Calculated properties

Compound & Symmetry & Functional & Result \\
\hline
Pt₇Ge₂Sb & I4/mmm & r2SCAN & EFG Vzz (Ge) -1.04 ×10²¹ V/m²; asymmetry parameter of the electric field gradient at Ge 0.00; Ge quadrupolar coupling magnitude 4.93 MHz; highest nuclear quadrupole resonance frequency of germanium 0.822 MHz; EFG Vzz (Sb) 5.77 ×10²¹ V/m²; asymmetry parameter of the electric field gradient at Sb 0.00 \\
CH₄MoN₂O₄ & P2/c & r²SCAN+rVV10 shifted to the HSE06 gap & na(589 nm) 1.88; nc(589 nm) 1.96; real part of the refractive index for E ∥ b at 589 nm 1.97 \\